{"formula": "SrV2O5", "sg": "Pmmn", "case": "temperature: 600", "xc": "r²SCAN+U", "four-phonon scattering fraction for heat-carrying modes at 600 K from the Boltzmann transport equation with r2SCAN+U [%]": 11.7, "phonon mean free path at 50% cumulative lattice thermal conductivity at 600 K (BTE, r2SCAN+U) [nm]": 10.2}